Calculated properties

Compound, Symmetry, System, Theory, "Lattice thermal conductivity along the most conductive direction at 300 K (BTE, r2SCAN) [W m-1 K-1]", "Tr(κ_L)/3 of the isotopically pure material at 300 K (BTE, r2SCAN functional) [W m-1 K-1]", "τ_4ph⁻¹/τ_tot⁻¹ for heat-carrying modes (r2SCAN-BTE, T = 300 K) [%]", Phonon MFP at 50% of cumulative κ_L at 300 K from the Boltzmann transport equation with r2SCAN [nm], "κ_L/κ_L,bulk for a grain size of 50 nm (r2SCAN, 300 K) [%]"
As₂Ga₂Si, #44, "temperature: 300, grain: 50", DFT-r2SCAN, 32.97, 27.53, 8, 295.4, 26